Calculated properties

Tl₂Hg₃Se₄ (space group #15); r2SCAN; ρ_calc: 8.36 g/cc; energy relative to competing phases: -22 meV per atom; cohesion energy: 2.09 eV per atom
La2NiSiTe6 (space group P4/mmm); PBEsol; ρ_calc: 6.819 g/cc; avg. NN distance r_NN: 2.741 angstrom; cell length a: 5.178 angstrom; c: 10.26 angstrom; average distance from the Te site to its 2 nearest neighbors: 2.581 angstrom
ScRuRhAl (space group #216); PBE; ρ_calc: 7.61 g/cc; energy relative to competing phases: 24 meV per atom; cohesion energy: 5.83 eV per atom; DOS at E_F: 0.64 per eV per atom
Ac2AgHg (space group Fm-3m); r2SCAN; ρ_calc: 9.93 g/cc; energy relative to competing phases: -1 meV per atom; cohesion energy: 3.01 eV per atom; DOS at E_F: 0.59 per eV per atom
InGeHSe₄ (space group #3); r²SCAN+rVV10; ρ_calc: 4.77 g/cc; energy relative to competing phases: 95 meV per atom; cohesion energy: 3.11 eV per atom
CaVF₅ (space group #15); r²SCAN+U; ρ_calc: 3.04 g/cc; energy relative to competing phases: -2 meV per atom
YMnCo₄ (space group #65); r2SCAN; ρ_calc: 7.18 g/cc; cohesion energy: 4.49 eV per atom; DOS at E_F: 0.66 per eV per atom
Mn₂CrN₄ (space group #227); r2SCAN; ρ_calc: 5.32 g/cc; energy relative to competing phases: 140 meV per atom; cohesion energy: 4.60 eV per atom; DOS at E_F: 0.31 per eV per atom